Simulation summary

| Formula | Space group | Theory | Result |
|---|---|---|---|
| Mg6MnCrO8 | P4/mmm | r²SCAN+U | EFG V_zz (Mn) 0.95 ×10²¹ V/m²; manganese electric field gradient (EFG) asymmetry parameter 0.00; abs(C_Q) for Mn 7.57 MHz; highest pure quadrupole resonance frequency of manganese 2.27 MHz; EFG V_zz (Cr) 4.80 ×10²¹ V/m²; chromium electric field gradient (EFG) asymmetry parameter 0.00 |
| SrCo2Sn8 | Cccm | r²SCAN | EFG V_zz (Sr) 3.49 ×10²¹ V/m²; strontium electric field gradient (EFG) asymmetry parameter 0.18; abs(C_Q) for Sr 25.8 MHz; highest pure quadrupole resonance frequency of strontium 4.28 MHz; EFG V_zz (Co) 1.92 ×10²¹ V/m²; cobalt electric field gradient (EFG) asymmetry parameter 0.29 |